Computed values

Calculations on SrInAlSe4 (space group P4/nbm, tetragonal) with DFT (r2SCAN) yield a unit-cell volume of 405.8 Å³, a number of formula units Z of 2 and a volume per atom of 28.98 Å³.